{"formula": "tetragonal C1 Mn6 N1 Zn2", "sg": "P4/mmm, No. 123", "xc": "r²SCAN + spin-orbit coupling", "orbital magnetic moment of nitrogen with spins along c [μB]": -0.003, "orbital moment per N atom (M ∥ a) [μB]": 0.001}